Na2UTeO7 in #40, at a temperature of 300 K by r2SCAN meta-GGA => frequency below which phonons contribute 50% of κL in 100 nm grains 53 cm⁻¹, frequency below which phonons contribute 90% of κL in 100 nm grains 445 cm⁻¹
LaSe2F in #2 by r2SCAN meta-GGA => electron Fröhlich coupling constant 1.74, electron polaron binding energy 48 meV, electron effective mass including polaronic renormalisation 0.82 m0, Fröhlich polaron coupling constant for holes 2.32, hole polaron stabilization energy 64 meV, hole polaron effective mass 2.3 m0
Ce2Cu2O2TeS in #74 by GGA-PBEsol => E_form -1.9 eV atom⁻¹
CaNi4In2 in #140 by r2SCAN meta-GGA => Ni 3d electron count per atom (filled states) 9.0, centroid of the occupied Ni 3d PDOS (EF = 0) -1.58 eV, In 5s electron count per atom (filled states) 1.3, centroid of the occupied In 5s PDOS (EF = 0) -6.24 eV, In 5p electron count per atom (filled states) 2.6, centroid of the occupied In 5p PDOS (EF = 0) -3.03 eV